First-principles data

r2SCAN+rVV10 predicts that Rb2TaSCl5 (I4mm) has an energy above hull of 0.0 meV/atom, a cohesive energy of 4.11 eV/atom, a density of 3.79 g/cm³ and a formation energy with spin-orbit coupling of -1.924 eV/atom.
DFT (r2SCAN) predicts that Ba2IrH5 (I4mm) has an energy above hull of 1 meV/atom, a cohesive energy of 3.53 eV/atom, a density of 5.98 g/cm³ and a formation energy with spin-orbit coupling of -0.668 eV/atom.
r2SCAN+U gives ZnCrO(AsO4) (Pnma) an energy above hull of 63 meV/atom and a density of 4.73 g/cm³.
r2SCAN+rVV10 predicts that Ba3Ag2S4 (C2/m) has an energy above hull of 10 meV/atom, a cohesive energy of 4.49 eV/atom and a density of 5.32 g/cm³.